Simulation summary

## U3Si in I4/mcm
PBEsol results
U spin moment: 0.00 Bohr magnetons